First-principles data

## Cu2HgSiSe2S2 (Fmm2, No. 42), conduction electrons
r2SCAN with spin–orbit coupling results
remark: The undoped crystal's own electrons and holes change the coefficient by 10 μV/K or more up to 10¹⁸ per cm³ at 600 K and up to 10¹⁹ at 900 K, and the second set's often at heavier doping and lower temperature too. Those values hang on the gap, and on giving electrons and holes the same relaxation time. r2SCAN usually makes a gap too narrow. HSE06 gives these bands a gap of 1.30 eV
thermoelectric power (TEP) at 600 K with doping of 1e+18 per cubic centimetre: -360 μV K⁻¹
thermoelectric power (TEP) at 600 K with doping of 1e+19 per cubic centimetre: -197 μV K⁻¹
thermoelectric power (TEP) at 600 K with doping of 1e+20 per cubic centimetre: -110 μV K⁻¹

## ZrAs2 (zirconium diarsenide) (Pnma, No. 62), valence-band holes
HSE06 with spin–orbit coupling results
thermoelectric power (TEP) at 600 K with doping of 1e+18 per cubic centimetre: -8 μV K⁻¹
thermoelectric power (TEP) at 600 K with doping of 1e+19 per cubic centimetre: -8 μV K⁻¹
thermoelectric power (TEP) at 600 K with doping of 1e+20 per cubic centimetre: -4 μV K⁻¹
thermoelectric power (TEP) at 600 K with doping of 1e+21 per cubic centimetre: 30 μV K⁻¹

## Zr2SbP (P63/mmc), electrons
HSE06 with spin–orbit coupling results
thermoelectric power (TEP) at 600 K with doping of 1e+18 per cubic centimetre: -26 μV K⁻¹
thermoelectric power (TEP) at 600 K with doping of 1e+19 per cubic centimetre: -26 μV K⁻¹
thermoelectric power (TEP) at 600 K with doping of 1e+20 per cubic centimetre: -27 μV K⁻¹
thermoelectric power (TEP) at 600 K with doping of 1e+21 per cubic centimetre: -29 μV K⁻¹

## Pb3SnTe4 (P4/mmm, No. 123), valence-band holes
HSE06 with spin–orbit coupling results
thermoelectric power (TEP) at 600 K with doping of 1e+18 per cubic centimetre: -12 μV K⁻¹
thermoelectric power (TEP) at 600 K with doping of 1e+19 per cubic centimetre: 128 μV K⁻¹
thermoelectric power (TEP) at 600 K with doping of 1e+20 per cubic centimetre: 165 μV K⁻¹
thermoelectric power (TEP) at 600 K with doping of 1e+21 per cubic centimetre: 73 μV K⁻¹

## Y(SeO3)F (P2_1/c, No. 14), valence-band holes
HSE06 with spin–orbit coupling results
thermoelectric power (TEP) at 600 K with doping of 1e+18 per cubic centimetre: 776 μV K⁻¹
thermoelectric power (TEP) at 600 K with doping of 1e+19 per cubic centimetre: 578 μV K⁻¹
thermoelectric power (TEP) at 600 K with doping of 1e+20 per cubic centimetre: 380 μV K⁻¹
thermoelectric power (TEP) at 600 K with doping of 1e+21 per cubic centimetre: 183 μV K⁻¹

## AgCuO2 (C2/m, No. 12), conduction electrons
r2SCAN with spin–orbit coupling results
remark: The undoped crystal's own electrons and holes change the coefficient by 10 μV/K or more up to 10²⁰ per cm³ at 300 K, up to 10²¹ at 600 K and up to 10²¹ at 900 K, and the second set's often at heavier doping and lower temperature too. Those values hang on the overlap, and on giving electrons and holes the same relaxation time. r2SCAN can close a real gap. HSE06 gives these bands a gap of 0.83 eV
thermoelectric power (TEP) at 600 K with doping of 1e+18 per cubic centimetre: -20 μV K⁻¹
thermoelectric power (TEP) at 600 K with doping of 1e+19 per cubic centimetre: -22 μV K⁻¹
thermoelectric power (TEP) at 600 K with doping of 1e+20 per cubic centimetre: -35 μV K⁻¹
thermoelectric power (TEP) at 600 K with doping of 1e+21 per cubic centimetre: -112 μV K⁻¹

## BaCu2S2 (Pnma, No. 62), conduction electrons
r2SCAN with spin–orbit coupling results
thermoelectric power (TEP) at 600 K with doping of 1e+18 per cubic centimetre: -638 μV K⁻¹
thermoelectric power (TEP) at 600 K with doping of 1e+19 per cubic centimetre: -440 μV K⁻¹
thermoelectric power (TEP) at 600 K with doping of 1e+20 per cubic centimetre: -244 μV K⁻¹
thermoelectric power (TEP) at 600 K with doping of 1e+21 per cubic centimetre: -65 μV K⁻¹

## cubic YOF (F-43m), electrons
HSE06 with spin–orbit coupling results
thermoelectric power (TEP) at 600 K with doping of 1e+18 per cubic centimetre: -769 μV K⁻¹
thermoelectric power (TEP) at 600 K with doping of 1e+19 per cubic centimetre: -571 μV K⁻¹
thermoelectric power (TEP) at 600 K with doping of 1e+20 per cubic centimetre: -374 μV K⁻¹
thermoelectric power (TEP) at 600 K with doping of 1e+21 per cubic centimetre: -188 μV K⁻¹

## X2-scandium oxyorthosilicate, conduction electrons
r2SCAN with spin–orbit coupling results
thermoelectric power (TEP) at 600 K with doping of 1e+18 per cubic centimetre: -739 μV K⁻¹
thermoelectric power (TEP) at 600 K with doping of 1e+19 per cubic centimetre: -540 μV K⁻¹
thermoelectric power (TEP) at 600 K with doping of 1e+20 per cubic centimetre: -342 μV K⁻¹
thermoelectric power (TEP) at 600 K with doping of 1e+21 per cubic centimetre: -143 μV K⁻¹

## Ba2Sr(AsO4)2 (R-3m, No. 166), valence-band holes
r2SCAN with spin–orbit coupling results
thermoelectric power (TEP) at 600 K with doping of 1e+18 per cubic centimetre: 793 μV K⁻¹
thermoelectric power (TEP) at 600 K with doping of 1e+19 per cubic centimetre: 595 μV K⁻¹
thermoelectric power (TEP) at 600 K with doping of 1e+20 per cubic centimetre: 397 μV K⁻¹
thermoelectric power (TEP) at 600 K with doping of 1e+21 per cubic centimetre: 204 μV K⁻¹

## NaOH·H2O (Pbca, No. 61), conduction electrons
HSE06 with spin–orbit coupling results
thermoelectric power (TEP) at 600 K with doping of 1e+18 per cubic centimetre: -494 μV K⁻¹
thermoelectric power (TEP) at 600 K with doping of 1e+19 per cubic centimetre: -299 μV K⁻¹
thermoelectric power (TEP) at 600 K with doping of 1e+20 per cubic centimetre: -126 μV K⁻¹

## KMo3S3 (P6_3/m, No. 176), conduction electrons
r2SCAN with spin–orbit coupling results
remark: The undoped crystal's own electrons and holes change the coefficient by 10 μV/K or more up to 10²⁰ per cm³ at 300 K, up to 10²⁰ at 600 K and up to 10²⁰ at 900 K, and the second set's often at heavier doping and lower temperature too. Those values hang on the overlap, and on giving electrons and holes the same relaxation time. r2SCAN can close a real gap. HSE06 gives these bands no gap
thermoelectric power (TEP) at 600 K with doping of 1e+18 per cubic centimetre: -2 μV K⁻¹
thermoelectric power (TEP) at 600 K with doping of 1e+19 per cubic centimetre: -3 μV K⁻¹
thermoelectric power (TEP) at 600 K with doping of 1e+20 per cubic centimetre: -7 μV K⁻¹
thermoelectric power (TEP) at 600 K with doping of 1e+21 per cubic centimetre: -23 μV K⁻¹

## BiCuP2Se6 (R-3, No. 148), valence-band holes
r2SCAN with spin–orbit coupling results
remark: The undoped crystal's own electrons and holes change the coefficient by 10 μV/K or more up to 10¹⁸ per cm³ at 900 K, and the second set's often at heavier doping and lower temperature too. Those values hang on the gap, and on giving electrons and holes the same relaxation time. r2SCAN usually makes a gap too narrow
thermoelectric power (TEP) at 600 K with doping of 1e+18 per cubic centimetre: 697 μV K⁻¹
thermoelectric power (TEP) at 600 K with doping of 1e+19 per cubic centimetre: 498 μV K⁻¹
thermoelectric power (TEP) at 600 K with doping of 1e+20 per cubic centimetre: 300 μV K⁻¹
thermoelectric power (TEP) at 600 K with doping of 1e+21 per cubic centimetre: 109 μV K⁻¹

## InGeO3 (C2/c, No. 15), conduction electrons
HSE06 with spin–orbit coupling results
thermoelectric power (TEP) at 600 K with doping of 1e+18 per cubic centimetre: -714 μV K⁻¹
thermoelectric power (TEP) at 600 K with doping of 1e+19 per cubic centimetre: -516 μV K⁻¹
thermoelectric power (TEP) at 600 K with doping of 1e+20 per cubic centimetre: -319 μV K⁻¹
thermoelectric power (TEP) at 600 K with doping of 1e+21 per cubic centimetre: -134 μV K⁻¹

## Cu2In2Te3S (C2), electrons
r2SCAN with spin–orbit coupling results
remark: The undoped crystal's own electrons and holes change the coefficient by 10 μV/K or more up to 10¹⁸ per cm³ at 600 K and up to 10¹⁹ at 900 K, and the second set's often at heavier doping and lower temperature too. Those values hang on the gap, and on giving electrons and holes the same relaxation time. r2SCAN usually makes a gap too narrow. HSE06 gives these bands a gap of 0.85 eV
thermoelectric power (TEP) at 600 K with doping of 1e+18 per cubic centimetre: -248 μV K⁻¹
thermoelectric power (TEP) at 600 K with doping of 1e+19 per cubic centimetre: -130 μV K⁻¹
thermoelectric power (TEP) at 600 K with doping of 1e+20 per cubic centimetre: -100 μV K⁻¹

## SrCuP (P6_3/mmc, No. 194), conduction electrons
r2SCAN with spin–orbit coupling results
remark: The undoped crystal's own electrons and holes change the coefficient by 10 μV/K or more up to 10²⁰ per cm³ at 300 K, up to 10²⁰ at 600 K and up to 10²¹ at 900 K, and the second set's often at heavier doping and lower temperature too. Those values, of which some even have their sign reversed, hang on the overlap, and on giving electrons and holes the same relaxation time. r2SCAN can close a real gap. HSE06 gives these bands a gap of 0.35 eV
thermoelectric power (TEP) at 600 K with doping of 1e+18 per cubic centimetre: 13 μV K⁻¹
thermoelectric power (TEP) at 600 K with doping of 1e+20 per cubic centimetre: -34 μV K⁻¹
thermoelectric power (TEP) at 600 K with doping of 1e+21 per cubic centimetre: -83 μV K⁻¹

## CdZn4Se4S (Imm2, No. 44), valence-band holes
HSE06 with spin–orbit coupling results
thermoelectric power (TEP) at 600 K with doping of 1e+18 per cubic centimetre: 606 μV K⁻¹
thermoelectric power (TEP) at 600 K with doping of 1e+19 per cubic centimetre: 409 μV K⁻¹
thermoelectric power (TEP) at 600 K with doping of 1e+20 per cubic centimetre: 222 μV K⁻¹
thermoelectric power (TEP) at 600 K with doping of 1e+21 per cubic centimetre: 88 μV K⁻¹

## Ba2Zn2O2TeSe (P3m1, No. 156), conduction electrons
r2SCAN with spin–orbit coupling results
thermoelectric power (TEP) at 600 K with doping of 1e+18 per cubic centimetre: -446 μV K⁻¹
thermoelectric power (TEP) at 600 K with doping of 1e+19 per cubic centimetre: -252 μV K⁻¹
thermoelectric power (TEP) at 600 K with doping of 1e+20 per cubic centimetre: -82 μV K⁻¹

## Na2MgAlF7 (Imma), electrons
r2SCAN with spin–orbit coupling results
thermoelectric power (TEP) at 600 K with doping of 1e+18 per cubic centimetre: -512 μV K⁻¹
thermoelectric power (TEP) at 600 K with doping of 1e+19 per cubic centimetre: -316 μV K⁻¹
thermoelectric power (TEP) at 600 K with doping of 1e+20 per cubic centimetre: -138 μV K⁻¹

## Sc3InS6 (R3, No. 146), valence-band holes
r2SCAN with spin–orbit coupling results
thermoelectric power (TEP) at 600 K with doping of 1e+18 per cubic centimetre: 657 μV K⁻¹
thermoelectric power (TEP) at 600 K with doping of 1e+19 per cubic centimetre: 461 μV K⁻¹
thermoelectric power (TEP) at 600 K with doping of 1e+20 per cubic centimetre: 277 μV K⁻¹
thermoelectric power (TEP) at 600 K with doping of 1e+21 per cubic centimetre: 136 μV K⁻¹

## ThNI (thorium nitride iodide) (P4/nmm, No. 129), valence-band holes
HSE06 with spin–orbit coupling results
thermoelectric power (TEP) at 600 K with doping of 1e+18 per cubic centimetre: 538 μV K⁻¹
thermoelectric power (TEP) at 600 K with doping of 1e+19 per cubic centimetre: 344 μV K⁻¹
thermoelectric power (TEP) at 600 K with doping of 1e+20 per cubic centimetre: 179 μV K⁻¹
thermoelectric power (TEP) at 600 K with doping of 1e+21 per cubic centimetre: 124 μV K⁻¹

## MgCdO2 (Cm, No. 8), valence-band holes
HSE06 with spin–orbit coupling results
thermoelectric power (TEP) at 600 K with doping of 1e+18 per cubic centimetre: 745 μV K⁻¹
thermoelectric power (TEP) at 600 K with doping of 1e+19 per cubic centimetre: 547 μV K⁻¹
thermoelectric power (TEP) at 600 K with doping of 1e+20 per cubic centimetre: 349 μV K⁻¹
thermoelectric power (TEP) at 600 K with doping of 1e+21 per cubic centimetre: 151 μV K⁻¹

## Ba2TeO5 (C2/c, No. 15), valence-band holes
r2SCAN with spin–orbit coupling results
remark: The holes are so heavy that they may hop rather than move in bands, which the calculation assumes
thermoelectric power (TEP) at 600 K with doping of 1e+18 per cubic centimetre: 829 μV K⁻¹
thermoelectric power (TEP) at 600 K with doping of 1e+19 per cubic centimetre: 630 μV K⁻¹
thermoelectric power (TEP) at 600 K with doping of 1e+20 per cubic centimetre: 432 μV K⁻¹
thermoelectric power (TEP) at 600 K with doping of 1e+21 per cubic centimetre: 238 μV K⁻¹

## Sr4RhNbO8 (Cmmm, No. 65), conduction electrons
r2SCAN with spin–orbit coupling results
thermoelectric power (TEP) at 600 K with doping of 1e+18 per cubic centimetre: -560 μV K⁻¹
thermoelectric power (TEP) at 600 K with doping of 1e+19 per cubic centimetre: -362 μV K⁻¹
thermoelectric power (TEP) at 600 K with doping of 1e+20 per cubic centimetre: -166 μV K⁻¹
thermoelectric power (TEP) at 600 K with doping of 1e+21 per cubic centimetre: -32 μV K⁻¹